DFT results

According to r2SCAN+SOC, Sb2OF8 in P2/c has a spin splitting ΔE<sub>VB</sub> of 0.00 meV, an α (VB spin splitting) of 0.00 eV Å, a spin splitting of the conduction band of 0.00 meV and a conduction-band spin-splitting constant α of 0.00 eV Å.
At the r2SCAN+rVV10 level, SrB<sub>2</sub>O<sub>3</sub>(OH)<sub>2</sub> in No. 19 (ISPIN = 1) shows a crystallographic density D<sub>x</sub> of 3.68 g/cm³ and a cohesive energy of 5.72 eV per atom.
At the r2SCAN+rVV10 level, BaGa<sub>4</sub>Se<sub>7</sub> in No. 7 shows an elastic constant C<sub>44</sub> of 7.9 GPa, an elastic constant C<sub>55</sub> of 21.5 GPa, an elastic constant C<sub>66</sub> of 18.8 GPa, an elastic constant C<sub>15</sub> of 0.0 GPa, an elastic constant C<sub>25</sub> of 0.5 GPa and an elastic constant C<sub>35</sub> of -0.1 GPa.
According to DFT (PBEsol), Hf2ZnN in P63/mmc (at 4.5 GPa) has a minimum optical phonon frequency ω<sub>min</sub> at the Γ point (imaginary modes negative) of 49.79 1/cm.
At the DFT (PBEsol) level, Ge3SeTe2 in P3m1 shows a mean atomic volume of 24.6 A^3/atom.
According to r2SCAN+U+rVV10, KPb<sub>2</sub>MnBr<sub>8</sub> in No. 10 has an occupied Mn 3d band centre relative to E<sub>F</sub> of -3.66 eV, a Br 4p orbital occupancy per atom of 5.5 and an occupied Br 4p band centre relative to E<sub>F</sub> of -1.65 eV.
At the r2SCAN+U+rVV10 level, CsHg<sub>2</sub>MnBr<sub>8</sub> in No. 2 shows a formation enthalpy of -0.91 eV per atom.
At the r2SCAN+rVV10 level, the Nb(110)/KDyS<sub>2</sub>(10-14) interface (remark: this method failed a lab check: work of separation) shows an ideal work of separation (W<sub>sep</sub>) of 1.30 J/m2.
At the DFT (r2SCAN) level, Bi<sub>6</sub>HfO<sub>8</sub>(PO<sub>4</sub>)<sub>2</sub> in No. 5 shows a refractive index n for polarisation along θ = 84° from z, φ = 180° from x of 2.075, a refractive index for polarisation parallel to the b-axis of 2.172 and a refractive index n for polarisation along θ = 6° from z, φ = 0° from x of 2.202.
According to hybrid DFT (HSE06), Sc<sub>3</sub>BiSeTe<sub>5</sub> in No. 8 has a computed minimum direct band gap of 1.403 eV.
According to r2SCAN+rVV10, the RbSmO<sub>2</sub>(0001)/hexagonal MoTe<sub>2</sub>(0001) interface has an ideal work of separation (W<sub>sep</sub>) of 0.288 J/m2, a smallest cross-interface atomic separation of 3.95 Å and an interface dipole (ID) of -2.53 eV.
At the r2SCAN+rVV10 level, Ag(O<sub>2</sub>)F in No. 63 shows an E_above_hull of 70 meV atom⁻¹, a cohesive energy of 2.99 eV per atom and a crystallographic density D<sub>x</sub> of 5.09 g/cm³.
According to DFT (PBEsol), Zr<sub>4</sub>SiGe in No. 74 has a formation enthalpy of -0.74 eV per atom.
According to HSE06+SOC, n-type carriers in CoSc<sub>7</sub>Br<sub>12</sub> in No. 148 (remark: The electrons are so heavy that they may hop rather than move in bands, which the calculation assumes) has a peak relaxation-time-normalized power factor at 300 K of 4.6 ×10¹⁰ W/(m K² s), a peak relaxation-time-normalized power factor at 600 K of 3.8 ×10¹⁰ W/(m K² s) and a peak relaxation-time-normalized power factor at 900 K of 3.1 ×10¹⁰ W/(m K² s).
According to DFT (r2SCAN), Zn3BeSe4 in I-42m has an E_above_hull of 10 meV atom⁻¹, a cohesive energy of 3.15 eV per atom and a crystallographic density D<sub>x</sub> of 5.10 g/cm³.
At the r2SCAN+rVV10 level, the LuPd(110)/VS<sub>4</sub>(11-1) interface (remark: this method failed a lab check: work of separation) shows an ideal work of separation (W<sub>sep</sub>) of 2.96 J/m2.
At the DFT (r2SCAN) level, Ca<sub>8</sub>Rh<sub>2</sub>Pd in No. 8 shows a minimum Ca–Rh interatomic distance of 2.84 Å and a minimum Ca–Pd interatomic distance of 3.02 Å.
According to r2SCAN+SOC, Ag<sub>8</sub>Se<sub>6</sub>S in No. 200 has a spin splitting ΔE<sub>VB</sub> of 0.00 meV, an α (VB spin splitting) of 0.00 eV Å, a spin splitting of the conduction band of 0.00 meV and a conduction-band spin-splitting constant α of 0.00 eV Å.
At the DFT (r2SCAN) level, Fe<sub>6</sub>Pd<sub>12</sub>N in No. 166 shows an average Bader charge of Fe of 0.88 e, an average Bader charge of Pd of -0.31 e and an average Bader charge of N of -1.59 e.
At the DFT (r2SCAN) level, CuIrO4 in I41md shows a formation enthalpy of -0.75 eV per atom.
At the r2SCAN+rVV10 level, Sr<sub>5</sub>Bi<sub>3</sub> in No. 193 shows a K<sub>0</sub> of 31 GPa.
According to DFT (r2SCAN), K2ReH9 in P-62m (at 300 K) has a frequency below which phonons contribute 50% of κ<sub>L</sub> in 100 nm grains of 36 1/cm and a frequency below which phonons contribute 90% of κ<sub>L</sub> in 100 nm grains of 68 1/cm.
At the r2SCAN+rVV10 shifted to the HSE06 gap level, Na3Er3ThTe8 in R-3m shows a long-wavelength index of refraction of 2.67, a high-frequency dielectric constant of 7.14, a refractive index at a wavelength of 589 nm of 3.09, a long-wavelength birefringence of 0.222, a Δn(589 nm) of 0.426 and a photon energy at which the direct absorption coefficient reaches 1 μm⁻¹ of 2.44 eV.
At the DFT (r2SCAN) level, ScNbO<sub>3</sub> in No. 164 shows a total magnetic moment per atom of 0.00 μB/atom.